Computed values

Within r²SCAN + SOC, Ag$_2$Ga$_2$GeO$_6$ [C2/m, #12] is found to have a σ/τ at zero doping and T = 900 K of 0.0013 ×10¹⁸ per Ω m s.
Within r²SCAN + SOC, BaGe$_7$P$_{12}$ [R-3, #148] (remark: The undoped crystal's own electrons and holes change the coefficient by 10 μV/K or more up to 10¹⁸ per cm³ at 900 K, and the second set's often at heavier doping and lower temperature too. Those values hang on the gap, and on giving electrons and holes the same relaxation time. r2SCAN usually makes a gap too narrow. HSE06 gives these bands a gap of 1.62 eV) is found to have an undoped electrical conductivity over relaxation time along the a axis at 900 K of 0.0056 ×10¹⁸ per Ω m s and an intrinsic c-axis conductivity per unit relaxation time (σ$_c$/τ) at T = 900 K of 0.0094 ×10¹⁸ per Ω m s.
Within r²SCAN + SOC, potassium monouranate [I4/mmm, #139] is found to have a σ/τ at zero doping and T = 900 K of 0.00041 ×10¹⁸ per Ω m s.
Within HSE06 + SOC, InSbSe$_4$ [P2/m, #10] is found to have a σ/τ (no doping, third principal direction, T = 300 K) of 0.19 ×10¹⁸ per Ω m s, a σ/τ (no doping, third principal direction, T = 600 K) of 1.4 ×10¹⁸ per Ω m s and a σ/τ (no doping, third principal direction, T = 900 K) of 3.6 ×10¹⁸ per Ω m s.
Ca3GeN3 [R-3] was studied in r²SCAN + SOC (remark: The undoped crystal's own electrons and holes change the coefficient by 10 μV/K or more up to 10¹⁸ per cm³ at 600 K and up to 10¹⁹ at 900 K, and the second set's often at heavier doping and lower temperature too. Those values, of which some even have their sign reversed, hang on the gap, and on giving electrons and holes the same relaxation time. r2SCAN usually makes a gap too narrow. HSE06 gives these bands a gap of 1.26 eV), where its undoped electrical conductivity over relaxation time along the a axis at 600 K equals 0.0035 ×10¹⁸ per Ω m s, its undoped electrical conductivity over relaxation time along the a axis at 900 K equals 0.076 ×10¹⁸ per Ω m s, its intrinsic c-axis conductivity per unit relaxation time (σ$_c$/τ) at T = 600 K equals 0.0043 ×10¹⁸ per Ω m s and its intrinsic c-axis conductivity per unit relaxation time (σ$_c$/τ) at T = 900 K equals 0.092 ×10¹⁸ per Ω m s.
Within r²SCAN + SOC, full-Heusler Ru$_2$TiGe (remark: The undoped crystal's own electrons and holes change the coefficient by 10 μV/K or more up to 10¹⁹ per cm³ at 300 K, up to 10¹⁹ at 600 K and up to 10²⁰ at 900 K, and the second set's often at heavier doping and lower temperature too. Those values hang on the gap, and on giving electrons and holes the same relaxation time. HSE06 gives these bands a gap of 0.69 eV) is found to have a σ/τ at zero doping and T = 300 K of 0.64 ×10¹⁸ per Ω m s, a σ/τ at zero doping and T = 600 K of 3.3 ×10¹⁸ per Ω m s and a σ/τ at zero doping and T = 900 K of 8.0 ×10¹⁸ per Ω m s.
Within r²SCAN + SOC, PtSnS$_4$ [P2/m, #10] (remark: The undoped crystal's own electrons and holes change the coefficient by 10 μV/K or more up to 10¹⁸ per cm³ at 900 K, and the second set's often at heavier doping and lower temperature too. Those values hang on the gap, and on giving electrons and holes the same relaxation time. r2SCAN usually makes a gap too narrow. HSE06 gives these bands a gap of 1.82 eV) is found to have a σ/τ at zero doping and T = 600 K of 5.5e-05 ×10¹⁸ per Ω m s and a σ/τ at zero doping and T = 900 K of 0.0062 ×10¹⁸ per Ω m s.
Within r²SCAN + SOC, SrRh2(SeO3)4 [P2/m] is found to have a σ/τ at zero doping and T = 900 K of 0.00031 ×10¹⁸ per Ω m s.